First-principles data

Q: What does r²SCAN give for yttrium gallium garnet (Y₃Ga₅O₁₂)?
A: The highest vibration at Γ, without the longitudinal shift is 750 cm⁻¹.

Task: estimate the r²SCAN result for the titanium tantalum carbide TiTaC₂ (R3̄m).
Answer: highest vibration at Γ, without the longitudinal shift 732 cm⁻¹